## amorphous Ta93Lu7 oxide
r²SCAN+rVV10 results
remark: a learned potential made the glass
mean Born charge of Lu: 4.06 e
mean Born charge of O: -2.47 e
mean Born charge of Ta: 6.14 e

## amorphous Bi68Pb32 oxide
r²SCAN+rVV10 results
remark: a learned potential made the glass; the cells have voids
mean Born charge of Bi: 3.66 e
mean Born charge of O: -2.52 e
mean Born charge of Pb: 2.78 e